DFT results

1. LiGaSn2O6 (space group R3): r2SCAN cell volume (hexagonal axes) 326.1 Å³, number of atoms in the cell 30
2. Mn3Pt5SnSb (space group R-3m): PBE cell volume (hexagonal axes, 60 atoms) 1001 Å³
3. indium aluminum bismuth antimonide In₂Al₃BiSb₄ (space group R3m): HSE06+D3 cell volume (hexagonal axes) 920.1 Å³, number of atoms in the cell 30, volume per atom 30.67 Å³
4. BaSnZnSb2 (space group Cmc21): HSE06 cell volume 632.1 Å³, number of atoms in the cell 20
5. intermetallic Hf₄Fe₃Co (space group Pmmm): LDA (remark: doubtful) cell volume (8 atoms) 115.2 Å³, volume per atom 14.40 Å³
6. Sc2Zr2O7 (space group C2/m): r2SCAN cell volume (22 atoms) 322.3 Å³, volume per atom 14.65 Å³
7. CdHgSe2 (space group P4/mmm): PET-OMat-S (machine-learned potential) cell volume 96.43 Å³, number of atoms in the cell 4
8. cobalt nickel germanide CoNi₂Ge₆ (space group I4/mmm): MACE-MPA-0 (machine-learned potential) cell volume (18 atoms) 283.3 Å³
9. Ag₃NbSeTe₃ (space group R3m): r2SCAN cell volume (hexagonal axes, Z = 3) 647.1 Å³
10. gold gallium selenide AuGaSe₂ (space group I-42d): r2SCAN+D3(BJ)-ATM cell volume (Z = 4) 388.0 Å³
11. platinum germanide Pt₃Ge (space group I4/mcm): r2SCAN cell volume (16 atoms) 244.8 Å³
12. AgPS (space group Pnma): rev-vdW-DF2 cell volume 249.6 Å³, number of atoms in the cell 12
13. AlGe7 (space group P-43m): r2SCAN cell volume (8 atoms) 185.5 Å³, volume per atom 23.19 Å³
14. Y₂OS₂ (space group P2₁/c): r2SCAN+rVV10 cell volume 382.4 Å³, number of atoms in the cell 20
15. zirconium titanium vanadium nitride ZrTiVN₄ (space group Cmc2₁): PBEsol cell volume (28 atoms) 275.4 Å³
16. indium gallium sulfide In₃GaS₆ (space group R3): MACE-MPA-0 (machine-learned potential) cell volume (hexagonal axes) 649.4 Å³, number of formula units Z 3